DFT results

PBEsol+U gives V2MoO8 (Cmm2) a unit-cell volume (Z = 2) of 283.3 Å³. SevenNet-l3i5 (machine-learned potential) predicts that TaTi2Ni3Al18 (C2) (remark: doubtful: it relaxed to a cell whose proportions differ from the given one's by over 8%) has a unit-cell volume of 732.9 Å³ and a number of formula units Z of 2. r²SCAN predicts that IrPTe (P2_13) has a unit-cell volume of 222.9 Å³ and a number of atoms in the cell of 12. MACE-MPA-0 (machine-learned potential) predicts that Be3CdS2Te2 (R3m) has a unit-cell volume (hexagonal axes, 24 atoms) of 521.0 Å³.